Calculated properties

weberite-type La3TaO7 by r2SCAN+rVV10 => magnetic moment per formula unit 0.00 μB
Sc2V (P-6m2) by DFT-PBE (remark: another spin order may be lower) => magnetic moment 0.75 μB per formula unit
MnCr7 (I4/mmm, no. 139) by r2SCAN+rVV10 (remark: doubtful; another spin order may be lower) => total magnetic moment 0.85 μB per formula unit
orthorhombic CuGeO3 by DFT (r2SCAN) (remark: in its own antiferromagnetic order) => magnetic moment 0.00 μB per formula unit
MgSb2As2 (P41212) by DFT (r2SCAN) => net magnetic moment 0.00 μB/formula unit
InW3Te3 (P6_3/m, no. 176) by DFT (r2SCAN) => net moment 0.00 μB/formula unit
As2OS2 (P-1, no. 2) by r2SCAN+rVV10 => total magnetic moment per formula unit 0.00 Bohr magnetons
LiCa2CuPb5 (P4/mmm, no. 123) by DFT-PBE => net magnetic moment 0.00 μB/formula unit
Heusler Co2MnGa (Fm-3m) by DFT (r2SCAN) => magnetic moment 4.4 μB/formula unit
ScAl3C3 (P6_3/mmc, no. 194) by r2SCAN+rVV10 => magnetic moment 0.00 μB per formula unit
U2PdC2 (I4/mmm, no. 139) by r2SCAN+rVV10 (remark: the magnetic order is undecided) => magnetic moment 3.36 μB/formula unit
Cs5CoSeO2 (P4/mmm, no. 123) by DD-r2SCANH (remark: another spin order may be lower) => net moment 2.00 μB/formula unit
RbTiO2(OH) (Ama2, no. 40) by DFT (r2SCAN) => magnetic moment per formula unit 0.00 μB
LaNi2Zn (Pnma) by DFT-PBE => magnetic moment 0.00 μB/formula unit
LiCaRhCl6 (P-31c, no. 163) by DFT (r2SCAN) => magnetic moment per formula unit 0.00 μB
V3Ga2C (P4_132, no. 213) by DFT (r2SCAN) => total spin moment 0.00 μB/formula unit
LaBiHf2O7 (P3121) by DFT (r2SCAN) => magnetic moment 0.00 μB per formula unit
Zr3Be2Si2Sb2 (P-3m1) by DFT (r2SCAN) => total magnetic moment 0.00 μB/formula unit
V5Ge3 (I4/mcm, no. 140) by DFT (r2SCAN) => net moment 0.00 μB/formula unit
PdTeBr6 (C2/c, no. 15) by r2SCAN+rVV10 => total spin moment per formula unit 0.00 μB
CuBe2P2N5 (Cmc2_1, no. 36) by DFT (r2SCAN) => net magnetic moment 0.00 μB per formula unit
Co3Pt4Sb (P4/mmm, no. 123) by DFT (r2SCAN) => total magnetic moment 6.6 μB/formula unit
Sc(IO3)3 (R-3) by r2SCAN+rVV10 => net moment 0.00 μB/formula unit
CrZn2Al (P4/mmm) by DFT (r2SCAN) => total spin moment per formula unit 0.00 μB
CrRuO4 (Cmmm, no. 65) by DFT (r2SCAN) => total magnetic moment 0.14 μB/formula unit
TiCuGaGe (Pmmm) by DFT (r2SCAN) => total spin moment 0.00 μB per formula unit
BaCoS2 (I-42d, no. 122) by DFT (r2SCAN) => total magnetic moment 0.00 μB per formula unit
Cs6Cu12ScTi2Mo2ReTe8Se12S4 (C2, no. 5) by DFT (r2SCAN) => total magnetic moment 0.00 μB/formula unit
BaSi4O9 (P-6c2) by DFT-PBEsol => total spin moment per formula unit 0.00 μB
Mn2GaSi (P4/mmm, no. 123) by optPBE-vdW (remark: other calculations of this phase find no net moment) => total magnetic moment per formula unit 4.20 Bohr magnetons
CsBiHgTe3 (Cmcm, no. 63) by r2SCAN+rVV10 => magnetic moment 0.00 μB per formula unit
Sc3TlC (Pm-3m, no. 221) by DFT (r2SCAN) => net moment 0.00 μB/formula unit